Simulation summary

compound & symmetry & functional & 450 nm reflectance [%] & 550 nm reflectance [%] & 633 nm reflectance [%] & 650 nm reflectance [%] \\
\hline
As2BaPd4 & Cmmm & DFT (r2SCAN) & 43 & 45 & 44 & 44 \\
Co2MgTa & P4/mmm & DFT (r2SCAN) & 45 & 50 & 50 & 50 \\
AgAu5Mg2 & I4/mmm & DFT (r2SCAN) & 61 & 63 & 76 & 79 \\
NbPt6Zn & P4/mmm & DFT (r2SCAN) & 66 & 61 & 57 & 57 \\
ordered Ba0.2Ca0.8Ag & P4/mmm & DFT (r2SCAN) & 50 & 55 & 56 & 56 \\
AlInSc & P-6m2 & DFT (r2SCAN) & 53 & 50 & 51 & 52 \\
ScPdSn2 & P4/mmm & DFT (r2SCAN) & 58 & 59 & 59 & 59 \\
Pd3Sb2Sr2 & C2/m & DFT (r2SCAN) & 40 & 43 & 45 & 46 \\
Mg5Ga4Bi & P4/mmm & DFT (r2SCAN) & 68 & 82 & 93 & 94 \\
AgPtZr & I4mm & DFT (r2SCAN) & 37 & 48 & 48 & 48 \\
Rh2Ta & Pnma & DFT (r2SCAN) & 52 & 51 & 52 & 52 \\
Bi2CsTl6 & P4/mmm & r2SCAN+rVV10 & 62 & 62 & 58 & 57 \\
AlB2-type CaGa2 & P6/mmm & DFT (r2SCAN) & 32 & 54 & 55 & 54 \\
InMg15 & P-6m2 & DFT (r2SCAN) & 91 & 90 & 90 & 90 \\
Al2MnNb6 & P-62m & DFT (r2SCAN) & 57 & 56 & 56 & 57 \\
Mg3Pt4Sn & I4/mmm & DFT (r2SCAN) & 51 & 51 & 61 & 61 \\